Calculated properties

With PBEsol, for the best-conducting or the mean polarisation, we obtain for CdIn (I41md, no. 109) (wavelength: 633, thickness: 10) an energy of the lowest-lying plasmon mode for the most conducting or the mean polarization of 8.77 eV.